- TaMg₂Cu₃O₆ (space group C2/m): r2SCAN magnetic moment 0.00 μB/formula unit
- orthorhombic cobalt ditelluride (space group Pnnm): r2SCAN+rVV10 magnetic moment 1.00 μB per formula unit
- Nb₄CuTe₂Se₆ (space group C2/m): r2SCAN+rVV10 (remark: the magnetic order is undecided) magnetic moment 0.00 μB per formula unit
- PtIr₂Mg₅ (space group I4/mcm): r2SCAN magnetic moment 0.00 μB/formula unit
- CsMgAuS2 (space group Cmme): r2SCAN net moment 0.00 μB/formula unit
- IrCoTa (space group Imma): PBEsol (remark: another spin order may be lower) net magnetic moment per formula unit 0.73 μB
- Ga₂PdCo₂IrMn₂ (space group Pmmm): r2SCAN (remark: another spin order may be lower) magnetic moment 9.54 μB per formula unit
- Co₃Yb₂O₈ (space group C2): r2SCAN+U net magnetic moment per formula unit 3.00 μB
- GdNaTe₂ (space group R3̄m): r2SCAN total magnetic moment 0.00 μB/formula unit
- Al₂Cs₂As₂O₇ (space group Imm2): r2SCAN net magnetic moment 0.00 μB per formula unit
- MnBeSe2 (space group P-4m2): AK13 (remark: another spin order may be lower) magnetic moment 5.0 μB per formula unit
- Ni₂LiF₆ (space group C2): r2SCAN+U magnetic moment 0.00 μB per formula unit
- TlC₂N₃ (space group Cmcm): optB86b-vdW magnetic moment 0.00 μB/formula unit
- gadolinium oxyfluoride (GdOF) (space group P4/nmm): LDA (remark: other calculations of this phase find no net moment) net moment 7.00 μB per formula unit
- Cu₂Te₃ (space group C2/m): rev-vdW-DF2 total spin moment 0.00 μB per formula unit
- V₂Ca₃O₇ (space group Cmc2₁): r2SCAN net magnetic moment 0.00 μB per formula unit
- NiRhFe (space group I4mm): PBEsol+SOC magnetic moment per formula unit 3.25 μB
- Ca7SnTa12O38 (space group R3): r2SCANh net moment per formula unit 0.00 μB
- PuNp₃Rb₄O₁₂ (space group C2/m): r2SCAN+U total magnetic moment per formula unit 0.00 μB
- ZnRhMn (space group Imm2): r2SCAN total magnetic moment 0.00 μB per formula unit
- Sn₂Co₂Ni (space group Pmma): r2SCAN (remark: another spin order may be lower) magnetic moment 1.09 μB/formula unit
- CsTiSnBr6 (space group C2): r2SCAN+U+rVV10 total magnetic moment 1.00 μB per formula unit
- TcAcSi (space group P4/nmm): r2SCAN total spin moment per formula unit 0.00 μB
- W₂H₃P₄O₁₆ (space group P1): r2SCAN+U net magnetic moment per formula unit 3.0 μB